Calculated properties

Fr2YAcS4 (space group R-3m, rhombohedral) by r²SCAN => crystal density 5.59 g/cc, energy relative to the most stable decomposition products 36 meV atom⁻¹
Ba2Lu2O4Te (space group P-1, triclinic) by PBE => magnetization M 0.00 μB/atom
AcThN2 (space group R-3m) by PBE => formation enthalpy -1.34 eV/atom
PbBr2 (space group Fm-3m, cubic) by r2SCAN+rVV10 => crystal density 6.23 g/cc, energy relative to the most stable decomposition products 46 meV atom⁻¹, cohesive energy of the solid 3.03 eV/atom; vs experimental value: PbBr2 (Pnma): cohesive energy = 166.3 kcal/mol; PbBr2 (orthorhombic, Pnma): density = 6.69 g/cm³ (298 K)
Cs2TlSrBr5 (space group P21, monoclinic) by r²SCAN => formation enthalpy -1.90 eV/atom
Zr3SiO8 (space group I-42m, tetragonal) by r²SCAN => volume 10.7 Å^3/atom
Y4Bi3As (space group Pm-3m, cubic) by LDA => calculated E_g 0.00 eV
BAlN2 (space group R-3m, rhombohedral) by LDA (remark: doubtful: the cell is unstable against strain in DFT) => elastic stiffness coefficient c11 598.9 GPa, elastic stiffness coefficient c12 321.0 GPa, elastic stiffness coefficient c13 53.41 GPa, elastic stiffness coefficient c33 891.9 GPa, elastic stiffness coefficient c44 126.4 GPa